formula & space group & system & theory & remark & result \\
\hline
FSTb & P4/nmm & - & DFT-r2SCAN & - & average self-force constant of Tb 160 N/m; average self-force constant of S 134 N/m; average self-force constant of F 91 N/m \\
α-quartz SiO2 & P3221 & As on Si's site next to F on O's site & PBE0 & - & (2+/0) transition level above the valence band 2.17 eV; (0/2−) transition level above the valence band 7.36 eV \\
B65N35 glass (2.160 g/cm3) & - & - & r2SCAN+rVV10 & a learned potential made the glass & Young's modulus 209.745 GPa; mean coordination 3.750; mean nearest-neighbour bond distance 1.593 Å; energy of formation ΔE_f -0.529 eV atom⁻¹; pressure -0.739 GPa \\
cubic SrPd2(100)/cubic HfN(100) interface & - & - & r2SCAN+rVV10 & - & ideal work of separation (W_sep) 2.03 J m-2; smallest cross-interface atomic separation 2.29 Å; contact potential difference 1.68 eV \\
CaCl6CsDy & P312 & - & r2SCAN+rVV10 & 4f levels left out & E_hull 41 meV/atom; mass density 2.88 g/cm3 \\
K2Mg[B6O7(OH)6]2·4H2O & P-1 & - & DFT-r2SCAN & - & bandgap (r2SCAN, SOC not included) 6.26 eV \\
AgCuHgSe4Si & I-4 & - & DFT-HSE06 & - & theoretical band gap 0.94 eV \\
MgN4ScTa2 & P2/m & - & DFT-r2SCAN & - & unscreened intraband plasma energy 5.84 eV; minimum unscreened plasma energy over polarizations 4.02 eV; lowest-energy plasmon 16.01 eV; plasmonic figure of merit −ε′/ε″ at 633 nm 0.46; percentage of solar radiation absorbed by an opaque slab 38 %; light transmittance τ_v of a 10 nm layer 63 % \\